{"formula": "Zn3V2O8", "sg": "Cmce", "case": "V 2p3/2 core level", "xc": "HSE", "binding energy below the valence band edge [eV]": 514.14}
{"formula": "Si3Ge(210) (P-4m2) [diamond structure (310)]/KMgF3(100) (Pm-3m) interface, lattice match 3", "xc": "r2SCAN+rVV10 with HSE06 band edges", "barrier height for holes going from Si3Ge to KMgF3 [eV]": 5.80, "barrier height for electrons going from KMgF3 to Si3Ge [eV]": -3.17}
{"formula": "arsenopyrite iron arsenide sulfide (001) surface", "case": "terminated by As over S", "xc": "r²SCAN", "E_surf [J/m^2]": 1.2}
{"formula": "Ca5CuO6 (131) surface", "sg": "C2/m, monoclinic", "case": "terminated by Ca5CuO6 over Ca5CuO6, from the bulk band edges", "xc": "HSE", "CBM depth below vacuum [eV]": 1.8}
{"formula": "SrCa2Zn", "sg": "P4/mmm", "xc": "PET-OMat-S (machine-learned potential)", "Voigt–Reuss–Hill shear modulus [GPa]": 12.43, "aggregate Young's modulus Y (VRH) [GPa]": 30.51, "elastic constant C11 [GPa]": 42.13, "elastic constant C12 [GPa]": 6.86, "elastic constant C13 [GPa]": 10.57, "elastic constant C33 [GPa]": 29.15}
{"formula": "Y2ZnTe", "sg": "R-3m", "xc": "r2SCAN+rVV10", "hyperbolic window width [eV]": 0.00, "average interband dielectric loss factor ε″ over the 800–2500 nm band": 17}
{"formula": "zircon-type LuVO4", "sg": "I41/amd", "case": "at 600 K", "xc": "r²SCAN", "κ_ph [W m-1 K-1]": 3.5, "isotopically pure lattice thermal conductivity [W m-1 K-1]": 3.5, "lattice thermal conductivity κ_L for 100 nm grains [W m-1 K-1]": 3.0, "lattice component of thermal diffusivity [mm²/s]": 1.2, "constant-volume volumetric heat capacity ρc_v [MJ/(m³ K)]": 2.95, "anharmonic phonon linewidth as a percentage of phonon frequency (weighted by heat capacity)": 4.8}
{"formula": "BiMg2GaO6", "sg": "R3, rhombohedral", "xc": "r²SCAN", "electron Fröhlich coupling constant α": 1.22, "Fröhlich polaron binding energy for electrons [meV]": 86.5, "m_p* (large electron polaron) [mₑ]": 0.473, "average LO phonon energy [meV]": 70, "high-frequency relative permittivity used in polaron modelling": 4.60, "static dielectric constant used in the polaron calculation": 13.1}
{"formula": "TlSr2AcS4", "sg": "P2/m, monoclinic", "xc": "r2SCAN+rVV10 shifted to the HSE06 gap", "zero-frequency electronic refractive index": 2.31, "electronic dielectric constant": 5.35, "refractive index at 589 nm": 2.44, "Δn (long-wavelength limit)": 0.028, "Δn(589 nm)": 0.031, "direct absorption onset at α = 1 μm⁻¹ [eV]": 3.18}
{"formula": "YbSb2S4", "sg": "Pnma, orthorhombic", "xc": "r²SCAN", "stiffness matrix element C11 [GPa]": 49.3, "stiffness matrix element C12 [GPa]": 29.0, "stiffness matrix element C13 [GPa]": 8.1, "stiffness matrix element C22 [GPa]": 82.8, "stiffness matrix element C23 [GPa]": 25.8, "stiffness matrix element C33 [GPa]": 38.7}
{"formula": "Mg4Zn3Sb2O12", "sg": "C2/c, monoclinic", "xc": "r²SCAN", "stiffness matrix element C44 [GPa]": 93.2, "stiffness matrix element C55 [GPa]": 95.1, "stiffness matrix element C66 [GPa]": 94.3, "stiffness matrix element C15 [GPa]": 14.7, "stiffness matrix element C25 [GPa]": -2.8, "stiffness matrix element C35 [GPa]": 13.5}
{"formula": "Mg3Pb4Se7", "sg": "C2/m", "case": "neutral H interstitial, 42-atom cell, from the pure elements", "xc": "GAM", "remark": "doubtful: it includes the strain energy of another functional's geometry", "energy of formation [eV]": 1.8}
{"formula": "Ba2Ag2S2Se", "sg": "C2/m, monoclinic", "xc": "r²SCAN", "a-axis lattice constant [angstrom]": 14.89, "length of lattice vector b [angstrom]": 4.462, "unit-cell edge length c [angstrom]": 6.312, "crystallographic density D_x [g cm⁻³]": 5.259, "average nearest-neighbor distance ⟨d_NN⟩ [angstrom]": 2.733, "lattice angle β of the conventional cell [deg]": 107.5}
{"formula": "NiPt2Se6", "sg": "C2/m, monoclinic", "xc": "HSE06+SOC", "undoped thermopower S at 300 K with relaxation time inversely proportional to the DOS [μV/K]": -131, "undoped thermopower S at 600 K with relaxation time inversely proportional to the DOS [μV/K]": 12, "undoped thermopower S at 900 K with relaxation time inversely proportional to the DOS [μV/K]": 50}
{"formula": "MnIr2Ga8", "sg": "C2/m, monoclinic", "xc": "r²SCAN", "PDOS(E_F) of manganese 3d orbitals per eV per atom of Mn": 0.58, "PDOS(E_F) of iridium 5d orbitals per eV per atom of Ir": 0.20, "PDOS(E_F) of gallium 4s orbitals per eV per atom of Ga": 0.045, "PDOS(E_F) of gallium 4p orbitals per eV per atom of Ga": 0.14}
{"formula": "Sn5Te7", "sg": "P-3m1, trigonal", "case": "Sb_Sn (site 3 of 3), 5% Sb-doped", "xc": "DFT-LDA", "electronic DOS in a window of about ±0.4 eV centered on the Fermi energy [states/eV per atom]": 0.503}
{"formula": "LiMgBN2 (100) surface", "sg": "I-4m2, tetragonal", "case": "15.1 Å thick film", "xc": "HSEsol", "calculated energy gap [eV]": 3.6}
{"formula": "InGa2N3", "sg": "Cc, monoclinic", "case": "calculated at 600 K", "xc": "r²SCAN", "phononic part of the thermal conductivity for heat flow along the crystallographic a axis [W m-1 K-1]": 29, "lattice contribution to the b-axis thermal conductivity [W m-1 K-1]": 26, "c-axis phonon thermal conductivity k_ph [W m-1 K-1]": 29}
{"formula": "OsHBr6", "sg": "C2/m", "case": "at 2 GPa", "xc": "rVV10", "Γ-point frequency of the computational cell's topmost phonon branch [cm⁻¹]": 918.8, "largest on-site spin moment [Bohr magnetons]": 1.369}
{"formula": "calcium ferrate(IV)", "sg": "R-3c, rhombohedral", "xc": "r2SCAN+U", "crystallographic density D_x [g cm⁻³]": 4.46}
{"formula": "Sn2Ge2STe3", "sg": "R3m, rhombohedral", "case": "(0001) biaxial strain, ε = +3%", "xc": "HSE", "calculated minimum direct band gap [eV]": 0.792}
{"formula": "Y3AsP2", "sg": "P-3m1, trigonal", "xc": "r²SCAN", "real part of the dielectric function at 633 nm": 7.9, "absorptive part ε_2 of the complex permittivity for 633 nm light": 9.9}
{"formula": "Pd3Sb2", "sg": "Ibam, orthorhombic", "xc": "GGA-PBEsol", "lowest optical phonon frequency at Γ (imaginary shown as negative) [cm⁻¹]": 63.35}
{"formula": "CaFeCoGe2", "sg": "I-4m2, tetragonal", "xc": "r²SCAN", "PDOS(E_F) of calcium 3d orbitals per eV per atom of Ca": 0.28, "PDOS(E_F) of iron 3d orbitals per eV per atom of Fe": 0.96, "PDOS(E_F) of cobalt 3d orbitals per eV per atom of Co": 0.69, "PDOS(E_F) of germanium 4s orbitals per eV per atom of Ge": 0.014, "PDOS(E_F) of germanium 4p orbitals per eV per atom of Ge": 0.16}
{"formula": "C26H31N3O6", "sg": "P1, triclinic", "xc": "r2SCAN+rVV10 shifted to the HSE06 gap", "zero-frequency electronic refractive index": 1.69, "electronic dielectric constant": 2.84, "refractive index at 589 nm": 1.72, "Δn (long-wavelength limit)": 0.117, "Δn(589 nm)": 0.136, "constringence": 25}
{"formula": "zinc indium telluride", "sg": "P-42m, tetragonal", "xc": "r²SCAN", "lowest optical phonon frequency at Γ (imaginary shown as negative) [cm⁻¹]": 44.79}
{"formula": "Mg4Mo2O9", "sg": "C2/c, monoclinic", "xc": "r2SCAN+U", "mean Mg Bader volume [Å3]": 4.7, "mean Mo Bader volume [Å3]": 9.5, "mean O Bader volume [Å3]": 13.5}
{"formula": "MgAuZn11", "sg": "C2/m, monoclinic", "xc": "r²SCAN", "L*": 91, "CIELAB a*": 0.00, "CIE b*": -1, "colour coordinate C* (CIELAB)": 1}
{"formula": "HfTi4Bi", "sg": "C2/m", "xc": "r²SCAN", "logarithmic volume derivative of the magnetic moment": 3.35, "bulk modulus under hydrostatic loading [GPa]": 102}
{"formula": "Sc6Sb5Te", "sg": "C2/m, monoclinic", "xc": "r2SCAN+rVV10", "PDOS(E_F) of scandium 3d orbitals per eV per atom of Sc": 0.37, "PDOS(E_F) of antimony 5s orbitals per eV per atom of Sb": 0.001, "PDOS(E_F) of antimony 5p orbitals per eV per atom of Sb": 0.062, "PDOS(E_F) of tellurium 5s orbitals per eV per atom of Te": 0.001, "PDOS(E_F) of tellurium 5p orbitals per eV per atom of Te": 0.047}
{"formula": "LaZnAsO", "sg": "R-3m, rhombohedral", "xc": "r²SCAN", "formation energy from the elements [eV per atom]": -2.1}
{"formula": "TaAlGe", "sg": "Fdd2, orthorhombic", "xc": "r²SCAN", "remark": "metallic, and in good metals electrons carry most of the heat", "B/G": 1.57, "v_l [km/s]": 5.51, "transverse speed of sound [km/s]": 3.23, "v_m [km/s]": 3.58, "Θ_D [K]": 423, "glass limit of κ_lat [W m-1 K-1]": 1.0}